Calculated properties

amorphous Hf75Al25 oxide by r2SCAN+rVV10 (remark: a learned potential made the glass) -> density 8.17 g/cm³
Ba3Zr2O7 (I4/mmm), electrons by r2SCAN with spin–orbit coupling -> highest power factor over relaxation time (with a coefficient of at least 100 microvolt per K, 600 K) 15 ×10¹⁰ W/(m K² s), highest power factor over relaxation time (with a coefficient of at least 100 microvolt per K, 900 K) 33 ×10¹⁰ W/(m K² s)
monoclinic GaCu2Ba (C2/m) by HISS (remark: doubtful) -> density of states within about 0.4 eV of the Fermi level 0.474 states/eV per atom
monoclinic Pd2MgSr8 (C2/m) by r2SCAN meta-GGA -> plasma frequency 2.14 eV, rms Fermi velocity 2.79 ×10⁵ m/s, resistivity times mean free path 33.3 ×10⁻¹⁶ Ω m², lowest plasma frequency 1.97 eV, highest plasma frequency 2.35 eV, resistivity times mean free path along best axis 28.2 ×10⁻¹⁶ Ω m²
trigonal AlBNP (P3m1), +1.5% biaxial strain parallel to (0001) by r2SCAN meta-GGA -> calculated band gap 1.65 eV
orthorhombic CoIr2Si (Cmcm) by r2SCAN meta-GGA -> mean Bader charge (Ir) -0.94 e, mean Bader charge (Co) 0.49 e, mean Bader charge (Si) 1.39 e
monoclinic RuMgCa4 (C2/c) by r2SCAN meta-GGA -> formation energy 0.04 eV/atom
AlSiSe3 (P-31m), Si vacancy, in the growth that favours it most by r2SCAN+rVV10 with HSE06 band edges (remark: further charges may be stable) -> formation energy with Fermi level at valence band top (charge 0) 1.71 eV, formation energy with Fermi level at valence band top (charge -1) 3.02 eV, formation energy with Fermi level at valence band top (charge -2) 4.21 eV
monoclinic Zn2PO4F (C2/c) by r2SCAN meta-GGA -> mean Bader basin volume (Zn) 9.2 Å³, mean Bader basin volume (P) 2.7 Å³, mean Bader basin volume (O) 13.4 Å³, mean Bader basin volume (F) 12.8 Å³
orthorhombic AlGa2N3 (Imm2), N-on-Al antisite defect (N_Al) by r2SCAN with HSE06 band edges -> zero phonon line (hole capture at charge 0) 2.26 eV, relaxation energy (hole capture at charge 0) 1.28 eV, mean phonon energy (hole capture at charge 0) 35 meV, lower bound on the Huang Rhys factor (hole capture at charge 0) 36.8, classical barrier to nonradiative capture (hole capture at charge 0) 0.19 eV, emission peak if radiative (hole capture at charge 0) 0.98 eV
monoclinic C14H10BrN3 (Cc) by HSE06 hybrid DFT -> calculated least direct gap 2.55 eV, calculated band gap with spin-orbit coupling 2.55 eV
MnNi3 (P63/mmc) by r2SCAN meta-GGA -> resistivity times mean free path along worst axis 10.1 ×10⁻¹⁶ Ω m², spin polarisation of current 55 %
Zn9Ni2Au (P4/mmm) by HSE06 hybrid DFT -> calculated band gap 0.00 eV
tetragonal Pd7AsP2 (I4/mmm) by r2SCAN meta-GGA -> unscreened plasma energy of free electrons 3.80 eV, least unscreened plasma energy over polarisations 1.58 eV, lowest plasmon 16.81 eV, plasmonic quality −ε1/ε2 at 633 nm 0.18, sunlight absorbed by an opaque piece 39 %, daylight through a 10 nm film 28 %
orthorhombic SrO4Cl2 (Ccce), 2D slab, 2-layer by HSEsol -> surface electron affinity 1.12 eV
In2Al2PSb3 (R3m), -3% biaxial strain in the (0001) plane by r2SCAN meta-GGA -> lowest optical phonon at the zone centre (negative if imaginary) 28.14 cm⁻¹